r2SCAN predicts that Cu2 Hg1 S1 Sn1 Te3 (No. 8) has a unit-cell volume of 445.5 Å³ and a number of formula units Z of 2.
PBE gives perovskite YTiO3 (No. 62) a unit-cell volume of 233.5 Å³ and a number of formula units Z of 4.
PBE predicts that Al1 As2 Li3 Mo2 O14 (No. 2) has a unit-cell volume (Z = 1) of 255.2 Å³.
MS-B86bl predicts that Al1 Cu1 Ni2 (No. 225) has a unit-cell volume of 181.0 Å³ and a number of formula units Z of 4.
r2SCAN predicts that Ag2 In1 Mg8 (No. 44) has a unit-cell volume (Z = 2) of 464.4 Å³ and a volume per atom of 21.11 Å³.
LDA predicts that half-Heusler hafnium nickel stannide has a unit-cell volume (12 atoms) of 214.2 Å³.
r2SCAN+SOC gives P1 W3 (No. 223) a unit-cell volume of 117.3 Å³ and a number of formula units Z of 2.
PBEsol gives Ag2 Hg1 Sn1 Te4 (No. 42) a unit-cell volume of 1048 Å³ and a number of formula units Z of 4.
r2SCAN+rVV10 gives Hg7 Pb5 Pd2 Rh4 (No. 8) a unit-cell volume (Z = 2) of 760.3 Å³.
r2SCAN predicts that Pd1 Sc1 Y1 Zn1 (No. 99) has a unit-cell volume (Z = 1) of 80.12 Å³ and a volume per atom of 20.03 Å³.
LDA predicts that gamma-VH2 (Fm-3m) has a unit-cell volume of 70.78 Å³ and a number of atoms in the cell of 12.
r2SCAN gives vanadium(III) borate (No. 148) (remark: not the ground state) a unit-cell volume (hexagonal axes, 30 atoms) of 269.8 Å³ and a volume per atom of 8.992 Å³.